PBEsol run on Fe2CoCuB4 (Imm2), -1.6% uniaxial strain along [100] finished: longest Fe–neighbour distance in the first coordination sphere = 2.151 Å, average transverse strain = 0.538 %